B3 AlSb; PET-MAD-S 1.6+D3(BJ) (machine-learned potential); volume of the conventional unit cell: 232.8 Å³; number of formula units Z: 4; volume per atom: 29.10 Å³
tetragonal B4P2AsSb (P-4m2); r2SCAN meta-GGA; volume of the conventional unit cell: 108.9 Å³; number of atoms in the cell: 8
cubic Sr4O3 (P-43m); MACE-MPA-0+D3(BJ) (machine-learned potential); volume of the conventional unit cell: 187.4 Å³; number of formula units Z: 1
rhombohedral PtGe (R-3m); DFT (PBE); volume of the conventional unit cell (hexagonal axes, 12 atoms): 269.2 Å³